BaFe2As2 in I4/mmm | r2SCAN meta-GGA | solar absorptance of an opaque sample: 57 % | visible transmittance T_vis at a film thickness of 10 nm: 31 % | average interband contribution to Im(ε) in the 800–2500 nm range: 8.7
AsClSSn3 in No. 11 | r2SCAN+rVV10 | solar absorptance of an opaque sample: 52 % | visible transmittance T_vis at a film thickness of 10 nm: 20 % | width of the photon-energy range with hyperbolic dispersion: 0.00 eV | average interband contribution to Im(ε) in the 800–2500 nm range: 11
ordered Hg0.5Cd0.5Te0.5S0.5 in No. 160 | r2SCAN+rVV10 | solar absorptance of an opaque sample: 72 % | visible transmittance T_vis at a film thickness of 10 nm: 54 % | width of the photon-energy range with hyperbolic dispersion: 0.00 eV | average interband contribution to Im(ε) in the 800–2500 nm range: 1.8
AuHg2InS4 in No. 121 | r2SCAN+rVV10 | solar absorptance of an opaque sample: 73 % | visible transmittance T_vis at a film thickness of 10 nm: 55 % | width of the photon-energy range with hyperbolic dispersion: 0.00 eV | average interband contribution to Im(ε) in the 800–2500 nm range: 3.7
P4Pd4TiZr2 in No. 6 | r2SCAN meta-GGA | solar absorptance of an opaque sample: 48 % | visible transmittance T_vis at a film thickness of 10 nm: 23 % | width of the photon-energy range with hyperbolic dispersion: 0.00 eV | average interband contribution to Im(ε) in the 800–2500 nm range: 27
ordered BaMgSn0.5Si0.5 in No. 99 | r2SCAN meta-GGA | solar absorptance of an opaque sample: 55 % | visible transmittance T_vis at a film thickness of 10 nm: 22 % | width of the photon-energy range with hyperbolic dispersion: 0.00 eV | average interband contribution to Im(ε) in the 800–2500 nm range: 5.2
Eu2P2Zn in No. 36 | r2SCAN meta-GGA | solar absorptance of an opaque sample: 68 % | visible transmittance T_vis at a film thickness of 10 nm: 53 % | width of the photon-energy range with hyperbolic dispersion: 0.00 eV | average interband contribution to Im(ε) in the 800–2500 nm range: 9.1